First-principles data

Compound	Space group	Method	Total magnetic moment per atom [μ_B/atom]
monoclinic SrV7O12	C2/m	r2SCAN+U	0.65